At the MACE-MPA-0 (machine-learned potential) level, antiperovskite Yb3SnO (space group Pm-3m) shows a conventional cell volume (Z = 1) of 109.9 Å³.

At the r²SCAN level, Mn₃TeS₂ (space group Ibam, #72) shows a unit cell volume (Z = 4) of 553.7 Å³.

According to PBE+D3(BJ), zinc-blende CdSe (space group F-43m) has a cell volume (8 atoms) of 230.6 Å³.

At the r²SCAN+rVV10 level, YBr3 (space group P63/m) shows a unit cell volume of 241.5 Å³ and a number of atoms in the cell of 8.

At the MACE-MPA-0 (machine-learned potential) level, Sr₂ZnO₂Br₂ (space group C2/m, #12) shows a unit cell volume (14 atoms) of 313.4 Å³ and a volume per atom of 22.38 Å³.

According to r²SCAN, Mn2TeO6 (space group P-31c) has a volume of the conventional unit cell of 199.4 Å³ and a number of formula units Z of 2.

At the GGA-PBEsol level, β-Na₃PS₄ shows a unit cell volume (Z = 2) of 331.0 Å³ and a volume per atom of 20.69 Å³.

According to HSE, Hf2MoPt (space group P4/mmm) has a volume of the unit cell (Z = 1) of 72.30 Å³.

According to HSE12s, ZrTiTa₃Si₄ (space group P2₁, #4) has a cell volume of 286.6 Å³ and a number of atoms in the cell of 18.

According to PET-OMat-S (machine-learned potential), MgZn₃S₄ (space group P4̄3m, #215) has a unit-cell volume of 167.3 Å³ and a number of atoms in the cell of 8.

At the GGA-PBEsol level, MgZn4S5 (space group R3m) shows a cell volume (hexagonal axes) of 595.8 Å³, a number of formula units Z of 3 and a volume per atom of 19.86 Å³.

At the PET-OMAD-S (machine-learned potential) level, SnSiO₄ (space group Pmma, #51) shows a unit cell volume of 266.6 Å³ and a number of formula units Z of 2.

According to GGA-PBEsol, Nb₃SnO₆ (space group P6₃22, #182) has a unit cell volume of 277.5 Å³, a number of atoms in the cell of 20 and a volume per atom of 13.88 Å³.

At the r²SCAN level, Hf₃ZrAu₄Al₄ (space group Imm2, #44) shows a unit-cell volume (24 atoms) of 434.7 Å³.

At the optB88-vdW level, HfMoN₂ (space group P6̄m2, #187) shows a volume of the unit cell of 51.34 Å³, a number of formula units Z of 1 and a volume per atom of 12.84 Å³.

According to DFT-LDA, Cu2Sb (space group P4/nmm) has a unit cell volume (Z = 2) of 91.62 Å³.

According to GGA-PBEsol, zinc-blende HgTe has a cell volume of 276.6 Å³ and a number of formula units Z of 4.

According to GGA-PBEsol, antiperovskite MgCNi₃ has a unit cell volume (5 atoms) of 53.74 Å³ and a volume per atom of 10.75 Å³.

At the HSE level, Ti₃VC₂Ga₂ (space group P3m1, #156) shows a unit-cell volume (Z = 1) of 103.6 Å³ and a volume per atom of 12.96 Å³.

According to PET-OMat-S (machine-learned potential), Ca4Cd3Ag (space group Im-3m) has a unit cell volume of 446.7 Å³ and a number of atoms in the cell of 16.

According to GGA-PBEsol, Mg3Se2Te (space group P3m1) has a unit cell volume of 170.4 Å³ and a number of formula units Z of 1.

According to PET-OMat-S (machine-learned potential), Ca₂Rh₃Ni (space group R3̄m, #166) has a conventional cell volume (hexagonal axes) of 311.8 Å³ and a number of formula units Z of 3.

At the r²SCAN+rVV10 level, CuPdCl4 (space group P21/c) shows a cell volume V (12 atoms) of 254.3 Å³ and a volume per atom of 21.19 Å³.

At the r²SCAN+rVV10 level, Y₂Fe₃Al (space group P6₃/mmc, #194) shows a unit cell volume of 208.9 Å³ and a number of formula units Z of 2.